DFT-PBEsol gives a rhombohedral W4Ni9(10-11) slab (R-3m) (3.9 Å thick film) a WF of 4.91 eV. DFT-r2SCAN predicts that cubic MgHfIrPt (F-43m) has a mean Bader atomic volume of magnesium of 5.1 Å³, a mean Bader atomic volume of hafnium of 12.2 Å³, a mean Bader atomic volume of iridium of 24.8 Å³ and a mean Bader atomic volume of platinum of 24.0 Å³. r2SCAN+rVV10 gives monoclinic FrHgI3 (C2/m) a mean Bader charge on francium atoms of 0.84 e, a mean Bader charge on mercury atoms of 0.42 e and a mean Bader charge on iodine atoms of -0.42 e. r2SCAN+rVV10 gives cubic Er3BiMgSe3 (Pm-3m) a compression modulus of 72 GPa. r2SCAN+rVV10 predicts that monoclinic CsBiCuBr5 (C2/c) has a 5p-projected electron count per Cs site in the occupied bands of 6.0, a mean energy of the filled cesium 5p states measured from the valence band edge of -7.93 eV, a 6s-projected electron count per Bi site in the occupied bands of 2.0, a mean energy of the filled bismuth 6s states measured from the valence band edge of -10.78 eV, a 6p-projected electron count per Bi site in the occupied bands of 2.0 and a 3d-projected electron count per Cu site in the occupied bands of 9.8. Boltzmann equation in r2SCAN+rVV10 predicts that YBiTiO5 (Pnma) (temperature: 300) has a mean fractional phonon linewidth at T = 300 K from r²SCAN Boltzmann transport calculations of 15.06 %. MS2 gives orthorhombic Zn3Se2Te (Imm2) a conduction-band effective mass of 0.11 m₀. DFT-HSE06 predicts that Cl on O's site next to Na on Zn's site in wurtzite ZnO (P63mc) has a total spin moment for q = 0 of 0 μ_B. EAM (force field) gives tetragonal TiCuAl6 (P4/mmm) (remark: without LO-TO splitting) an ω_max(Γ) of 294 1/cm. an index that was given by hand gives tetragonal Ba10Bi4O3 (I4/mmm) (gap: HSE06) (remark: with an index that was given by hand) a mask ΔBF between two pitches of 10.1 nm, a film thickness required to reach an optical density of 3 at 193 nm of 127 nm, an image contrast of the mask's dense lines of 98.0 %, an index of refraction of the film at 193 nm of 1.16 and a thin-film extinction coefficient (k) at λ = 193 nm of 0.86. r2SCAN+rVV10 gives rhombohedral K3Au3Bi2 (R-3m) a formation energy from the elements of -0.41 eV per atom. r2SCAN shifted to the HSE06 gap predicts that monoclinic Ra3Y2Cu2PtO10 (C2/m) has a lowest photon energy with direct absorption coefficient α_dir ≥ 1 μm⁻¹ of 3.41 eV, a calculated absorption onset energy minus bandgap of 0.08 eV, a lowest photon energy with direct absorption coefficient α_dir ≥ 10 μm⁻¹ of 3.46 eV, a linear absorption coefficient (direct transitions, 589 nm) of 0.00 per μm and a η_max of an ideal 0.5 μm thick solar cell (direct transitions only) of 1.5 %.